## orthorhombic copper germanate, uniaxial strain ∥ [010]: -1%
HSE06+D3(BJ) results
remark: not the ground state
magnetic moment: 0.20 μB per atom

## PaGeTe [I4/mmm]
r2SCAN+rVV10 results
remark: the magnetic order is undecided
magnetic moment: 0.10 μB per atom

## Ce2TeF4 [No. 166]
r2SCAN+U results
magnetic moment: 0.00 μB per atom

## Ni [Fm-3m], +0.5% biaxial strain in the (110) plane
DFT-PBEsol results
magnetic moment: 0.60 μB per atom
experiment: unstrained Ni (Fm-3m): saturation moment per atom = 0.606 μB (at absolute zero)

## NaLiSi4N6 [No. 144]
DFT-r2SCAN results
magnetic moment: 0.00 μB per atom

## Gd5CuBi3 [P63/mcm]
r2SCAN+rVV10 results
magnetic moment: 4.42 μB per atom

## LiGdMnO3 [Cmcm]
r2SCAN+U results
magnetic moment: 0.33 μB per atom

## NaBaLaWO6 [No. 4]
r2SCAN+U results
magnetic moment: 0.00 μB per atom

## Sc2TiCo5Si2 [No. 127]
DFT-r2SCAN results
magnetic moment: 0.30 μB per atom

## RbMnSnBr5 [C2/c]
r2SCAN+U+rVV10 results
magnetic moment: 0.00 μB per atom

## MnFeCo16 [C2/m]
DFT-r2SCAN results
magnetic moment: 1.98 μB per atom

## HfGeS [No. 129]
r2SCAN+rVV10 results
magnetic moment: 0.00 μB per atom

## NiTaO4 [I41md]
DFT-r2SCAN results
magnetic moment: 0.17 μB per atom

## orthorhombic MnCoSi [No. 62], +2% [010] uniaxial strain, lateral dimensions fixed
DFT-r2SCAN results
magnetic moment: 1.33 μB per atom

## CaNi5As2 [No. 71]
DFT-r2SCAN results
remark: the magnetic order is undecided
magnetic moment: 0.11 μB per atom

## SrBiPuO6 [No. 163]
r2SCAN+U results
magnetic moment: 0.00 μB per atom

## V4CrAl [P2/m]
DFT-r2SCAN results
magnetic moment: 0.00 μB per atom

## RhPdPt [No. 59]
DFT-r2SCAN results
magnetic moment: 0.00 μB per atom

## Sr3Cr2O7 [No. 139]
r2SCAN+U results
magnetic moment: 0.00 μB per atom

## Ba2NiWO6 [Fm-3m]
r2SCAN+rVV10 results
remark: in its own antiferromagnetic order
magnetic moment: 0.00 μB per atom

## Co3Si4 [No. 12]
DFT-r2SCAN results
magnetic moment: 0.00 μB per atom

## TlTi2Br6 [C2/m]
r2SCAN+U+rVV10 results
magnetic moment: 0.33 μB per atom

## D022 VPd3 [I4/mmm]
BLYP results
remark: not the ground state
magnetic moment: 0.31 μB per atom

## ScZrIn2 [No. 123]
DFT-r2SCAN results
magnetic moment: 0.14 μB per atom

## LaNiNpO6 [No. 163]
r2SCAN+U results
magnetic moment: 0.00 μB per atom

## Fe3Cd [No. 65]
rev-vdW-DF2 results
remark: doubtful: a reported test of magnetic order or of stability may not show what is said of it
magnetic moment: 1.79 μB per atom

## yttrium chromite [No. 167]
DFT-PBEsol results
remark: not the ground state
magnetic moment: 0.60 μB per atom

## MgTaN2 [P63/mmc]
DFT-r2SCAN results
remark: the magnetic order is undecided
magnetic moment: 0.18 μB per atom

## SrCa2SnTe4 [No. 139]
r2SCAN+rVV10 results
magnetic moment: 0.00 μB per atom

## ordered Hf0.5Zr1.5Ni [No. 99]
DFT-r2SCAN results
magnetic moment: 0.00 μB per atom

## Hf2Mn3Ir [No. 166], 120° spin structure
DFT-PBEsol results
magnetic moment: 0.00 μB per atom

## AgIrO3 [P-1]
DFT-r2SCAN results
magnetic moment: 0.00 μB per atom